Calculated properties

crystal  symmetry  case  method  remark  result
Y6ZnSe2S3  C2/m  -  r²SCAN  -  energy above the convex hull 10 meV/atom; cohesive energy per atom 5.23 eV/atom; N(EF) 0.34 per eV per atom; unenhanced Sommerfeld coefficient γ 9.7 mJ/(mol K²); mass density 5.18 g/cm3
EuCmO4  R-3m  -  r²SCAN  -  energy above the convex hull 28 meV/atom; cohesive energy per atom 5.70 eV/atom; N(EF) 0.67 per eV per atom; unenhanced Sommerfeld coefficient γ 1.90 ×10⁻⁴ k_B/K per atom; mass density 9.72 g/cm3; M_tot 11 μB per formula unit
α-quartz-type gallium arsenate (GaAsO4)  P3121, No. 152  -  r²SCAN  -  phonon contribution to the entropy (T = 100 K) 35.4 J/(mol K); phonon contribution to the entropy (T = 200 K) 81.0 J/(mol K); phonon contribution to the entropy (T = 298 K) 118.8 J/(mol K); phonon contribution to the entropy (T = 600 K) 203.4 J/(mol K); phonon contribution to the entropy (T = 1000 K) 274.2 J/(mol K)
Al4RhLaSi2  P4/mmm, No. 123  -  PBEsol+DMFT  -  electronic heat capacity coefficient 4.800 mJ/(mol K²)
Er4Sb3  I-43d, No. 220  -  r2SCAN+rVV10  4f levels left out  energy above the convex hull 44 meV/atom; N(EF) 0.88 per eV per atom; unenhanced Sommerfeld coefficient γ 14.56 mJ/(mol K²); mass density 9.33 g/cm3; formation enthalpy with spin-orbit coupling -1.142 eV/atom
AuSr2Te  Cmcm, No. 63  -  r2SCAN+rVV10  -  energy above the convex hull 91 meV/atom; cohesive energy per atom 3.87 eV/atom; N(EF) 0.43 per eV per atom; unenhanced Sommerfeld coefficient γ 4.08 mJ/(mol K²); mass density 6.22 g/cm3; formation enthalpy with spin-orbit coupling -1.315 eV/atom
Ti2Co6B  Fm-3m  -  PBEsol+DMFT  -  electronic heat capacity coefficient 30.753 mJ/(mol K²)
La4GeSbSe2  P2/m, No. 10  -  r2SCAN+rVV10  -  energy above the convex hull 28 meV/atom; cohesive energy per atom 5.44 eV/atom; N(EF) 0.29 per eV per atom; unenhanced Sommerfeld coefficient γ 5.44 mJ/(mol K²); mass density 6.15 g/cm3; formation enthalpy with spin-orbit coupling -1.799 eV/atom
Sc4FeCu3  Pmmm  -  PBEsol+DMFT  -  electronic heat capacity coefficient 15.640 mJ/(mol K²)
Al2Pt3Pd2  C2/m, No. 12  -  r²SCAN  -  energy above the convex hull 97 meV/atom; cohesive energy per atom 5.33 eV/atom; N(EF) 0.47 per eV per atom; unenhanced Sommerfeld coefficient γ 7.77 mJ/(mol K²); mass density 13.58 g/cm3; formation enthalpy with spin-orbit coupling -0.674 eV/atom
Au2Ca2AsP  P-6m2, No. 187  -  r²SCAN  -  energy above the convex hull 9 meV/atom; cohesive energy per atom 3.87 eV/atom; N(EF) 0.03 per eV per atom; unenhanced Sommerfeld coefficient γ 0.42 mJ/(mol K²); mass density 7.43 g/cm3; formation enthalpy with spin-orbit coupling -1.005 eV/atom
Ru5Nb2Si  Pbam, No. 55  -  r²SCAN  -  energy above the convex hull 0.0 meV/atom; cohesive energy per atom 6.57 eV/atom; N(EF) 0.54 per eV per atom; unenhanced Sommerfeld coefficient γ 10.08 mJ/(mol K²); mass density 10.47 g/cm3
Ga4InAg3Sr2  P-4m2, No. 115  -  r²SCAN  -  energy above the convex hull 40 meV/atom; cohesive energy per atom 2.95 eV/atom; N(EF) 0.42 per eV per atom; unenhanced Sommerfeld coefficient γ 9.9 mJ/(mol K²); mass density 6.63 g/cm3
FeNi3Ga2  P-3m1  -  r²SCAN  -  energy above the convex hull 25 meV/atom; cohesive energy per atom 4.34 eV/atom; N(EF) 0.60 per eV per atom; unenhanced Sommerfeld coefficient γ 8.52 mJ/(mol K²); mass density 8.77 g/cm3
W6NbTa  P4/mmm, No. 123  -  PBEsol+DMFT  doubtful: the k-mesh, or the interpolation on it, may be too coarse  electronic heat capacity coefficient 7.288 mJ/(mol K²)
Pd3TeSe5  R3, No. 146  on the lattice of Pt3TeSe5  PBEsol+DMFT  -  electronic heat capacity coefficient 8.910 mJ/(mol K²)